First-principles data

## La2In3 (space group P4/mbm)
DFT (r2SCAN) results
bulk modulus: 53 GPa

## Ca2NiS (space group Cmcm)
DFT (r2SCAN) results
net moment: 0.00 μB/atom

## CrN (space group I4/mmm)
PBEsol+DMFT results
largest lasting moment of a d shell in the paramagnet: 2.754 μB
largest instantaneous moment of a d shell: 2.982 μB

## BaCaCdP2 (space group Cmc21)
r2SCAN+rVV10 shifted to the HSE06 gap results
calculated onset above band gap: 0.29 eV
onset of direct absorption at 10 per μm: 2.51 eV
direct absorption at 589 nm: 2.4 per μm
efficiency of an ideal solar cell 0.5 μm thick by direct absorption: 21.0 %

## ScNb2Fe9 (space group R-3m)
DFT (r2SCAN) results
elastic constant (C11): 293 GPa
elastic constant (C12): 96.9 GPa
elastic constant (C13): 89.7 GPa
elastic constant (C33): 291 GPa
elastic constant (C44): 80.0 GPa
elastic constant (C14): 11.2 GPa

## Zr2Sn (space group P-62m)
DFT (r2SCAN) results
energy of formation: -0.53 eV/atom

## Pb4Cd2S3Se3(010) surface (space group C2/m), slab thickness = 12.4 Å
DFT-LDA results
surface electron affinity: 3.76 eV

## TiV2Se4 (space group C2/m)
DFT (r2SCAN) results
Curie Weiss temperature: -418 K

## ZrSnTe (space group P4/nmm), dilute Cu dopant
DFT (r2SCAN) results
remark: it replaces Sn
heat of solution at saturation: 0.21 eV
change of volume: -14.4 Å³ per solute atom

## TiMo2Ga (space group Ama2)
DFT (r2SCAN) results
field gradient Vzz (Ti): 0.49 ×10²¹ V/m²
field gradient's asymmetry (Ti): 0.49
quadrupole coupling size (Ti): 2.92 MHz
highest NQR line (Ti): 0.610 MHz
field gradient Vzz (Ga): -0.49 ×10²¹ V/m²
field gradient's asymmetry (Ga): 0.23

## La3AgO (space group Pnma)
r2SCAN+rVV10 results
states at the Fermi level: 0.67 per eV per atom

## Y4N3F (space group Cmmm)
DFT (r2SCAN) results
electrons per atom (filled shells, Y 4d): 1.6
band centre from the Fermi level (filled shells, Y 4d): -3.37 eV
electrons per atom (filled shells, N 2p): 4.1
band centre from the Fermi level (filled shells, N 2p): -4.01 eV
electrons per atom (filled shells, F 2p): 5.5
band centre from the Fermi level (filled shells, F 2p): -9.77 eV

## Ta3S5 (space group P1), (21-2) surface, ending in TaS5 over 5 Ta
DFT (r2SCAN) results
work function: 4.20 eV

## TbZnSn2 (space group P4/nmm)
DFT (r2SCAN) results
volume: 23.2 Å³/atom

## InAlTe3 (space group Cc)
DFT (r2SCAN) results
electronic permittivity by r2SCAN: 8.24

## AsTe2 (space group P-3m1)
r2SCAN+rVV10 results
unscreened plasma energy of free electrons: 9.32 eV
least unscreened plasma energy over polarisations: 8.91 eV
lowest plasmon: 5.99 eV
plasmonic quality −ε1/ε2 at 633 nm: 2.6
sunlight absorbed by an opaque piece: 11 %
daylight through a 10 nm film: 19 %

## La3BeAlS7 (space group P63), Pr substituting for La, in the growth limit that most favours this defect
r2SCAN with HSE06 band edges results
formation energy with Fermi level at valence band top (charge +2): 0.27 eV
formation energy with Fermi level at valence band top (charge +1): 0.05 eV
formation energy with Fermi level at valence band top (charge 0): 0.06 eV

## double perovskite Sr2ErRuO6
DFT (r2SCAN) results
remark: without LO-TO splitting
top optical phonon: 770 cm-1

## Ba2Mg3Cd (space group P63/mmc)
DFT (r2SCAN) results
permittivity at 633 nm (ε1): -11
permittivity at 633 nm (ε2): 13

## Pb2WO5 (space group C2/m)
r2SCAN+U results
static permittivity: 18.1
experiment: Pb2WO5 (phase not stated): static permittivity = 16.4 (ceramic, microwave frequency)

## LiTiF5 (space group C2/c), Mg on Li's site
r2SCAN with HSE06 band edges results
remark: further charges may be stable
unpaired electrons (charge +1): 0.00
unpaired electrons (charge 0): 1

## ZrNiP2 (space group Pnma)
DFT (r2SCAN) results
electrons per atom (filled shells, Zr 4d): 3.1
band centre from the Fermi level (filled shells, Zr 4d): -3.09 eV
electrons per atom (filled shells, Ni 3d): 8.8
band centre from the Fermi level (filled shells, Ni 3d): -2.83 eV
electrons per atom (filled shells, P 3p): 3.7
band centre from the Fermi level (filled shells, P 3p): -4.08 eV

## BaVPO6 (space group P312)
B3PW91 results
calculated smallest direct gap: 3.219 eV

## Mg2LaTaO6 (space group R-3)
GAM results
remark: doubtful
hole mass (harmonic mean over directions): 3.581 m_e